Computed values

r2SCAN meta-GGA gives CaAgCdO3 (P-1) a magnetic moment per formula unit of 0.00 μB.
DFT (PBEsol) predicts that BaPbRu2O6 (P4/mmm, no. 123) (remark: doubtful; another spin order may be lower) has a total magnetic moment of 3.61 μB per formula unit.
HSE06 hybrid DFT gives NaBa5(BO3)3Te (I4cm) a total magnetic moment of 0.00 μB/formula unit.
r2SCAN meta-GGA predicts that NaB3N (P-3m1) has a total spin moment per formula unit of 0.00 μB.
r2SCAN meta-GGA predicts that HfNb2C3 (P-3m1, no. 164) has a magnetic moment per formula unit of 0.00 μB.
DFT (PBE) predicts that LaFe4Sb12 (Im-3) (remark: doubtful: the smearing may have much effect on the result) has a magnetic moment of 0.47 μB per formula unit.
r2SCAN meta-GGA gives YCu4In (Cmmm, no. 65) a net moment of 0.00 μB per formula unit.
r2SCAN meta-GGA gives Hf2GeSi3 (C2) a net moment per formula unit of 0.00 μB.
r2SCAN+rVV10 gives Cu2HgGeTe4 (I-4, no. 82) a magnetic moment of 0.00 μB per formula unit.
r2SCAN+rVV10 gives CuPo (P63mc, no. 186) a magnetic moment of 0.00 μB/formula unit.
DFT (PBE) gives LuRu4B4 (P42/nmc, no. 137) a net moment of 0.00 μB/formula unit.
r2SCAN meta-GGA predicts that Co4Al2CAs (P4mm, no. 99) (remark: the magnetic order is undecided) has a magnetic moment of 1.3 μB per formula unit.
r2SCAN meta-GGA predicts that BiVTe4 (P-6m2, no. 187) (remark: another spin order may be lower) has a total spin moment of 1.11 μB per formula unit.
r2SCAN meta-GGA predicts that Lu8AgGe3O20 (P1, no. 1) (remark: the magnetic order is undecided) has a net magnetic moment per formula unit of 0.00 μB.
r2SCAN meta-GGA predicts that Sr2Y2Al3TaO12 (P1, no. 1) has a net magnetic moment of 0.00 μB/formula unit.
LDA (VWN) predicts that CrMn2Co (Fm-3m, no. 225) (remark: doubtful) has a magnetic moment of 4.91 μB/formula unit.
r2SCAN meta-GGA predicts that CsVB2O6 (Cc) has a net magnetic moment per formula unit of 0.00 μB.
r2SCAN meta-GGA predicts that NbVZr2Ti4As4 (Amm2, no. 38) (remark: another spin order may be lower) has a total magnetic moment of 1.51 μB per formula unit.
r2SCAN meta-GGA predicts that VB4N4 (P63/mmc, no. 194) has a magnetic moment of 0.00 μB/formula unit.
r2SCAN meta-GGA predicts that K4UO2(PO4)2 (P42/nmc) has a total spin moment per formula unit of 0.00 μB.
r2SCAN+U predicts that potassium nickel phosphate (Pna21, no. 33) has a net magnetic moment per formula unit of 0.00 μB.
HSE06 hybrid DFT predicts that Na6CrFeSi2C2O14 (Pm, no. 6) (remark: not the ground state) has a magnetic moment per formula unit of 8.00 μB.
r2SCAN+rVV10 predicts that CsNiPaS3 (P21/m, no. 11) has a magnetic moment of 0.05 μB/formula unit.
r2SCAN meta-GGA predicts that NbFeCo2 (P4/mmm, no. 123) has a total magnetic moment per formula unit of 6.39 μB.
r2SCAN+U gives BaRuO3 (Pna21) a net magnetic moment per formula unit of 0.00 μB.
PBEsol+SOC predicts that CdFeIr2 (Fm-3m) (remark: another spin order may be lower) has a total magnetic moment per formula unit of 4.13 μB.
r2SCAN meta-GGA predicts that La3PH4S (I4mm, no. 107) has a total spin moment of 0.00 μB per formula unit.
mBEEF gives IrCo3Ag (R3m, no. 160) (remark: another spin order may be lower) a magnetic moment per formula unit of 6.23 μB.
r2SCAN+rVV10 predicts that Y4OsTe (Pnma, no. 62) (remark: the magnetic order is undecided) has a total magnetic moment of 0.40 μB per formula unit.
r2SCAN meta-GGA predicts that LuMn2 (Cmcm, no. 63) has a total magnetic moment of 0.04 μB per formula unit.
r2SCAN meta-GGA gives Ni4GeAs3 (P63/mmc, no. 194) a total spin moment per formula unit of 0.00 μB.
r2SCAN meta-GGA predicts that GdPd8Bi (P4/m, no. 83) (remark: the magnetic order is undecided) has a total spin moment per formula unit of 7.1 μB.